Simulation summary

* silver bismuth sulfide Ag₃BiS₄ in I4̄2m, tetragonal: r2SCAN cell volume V (16 atoms) 399.0 Å³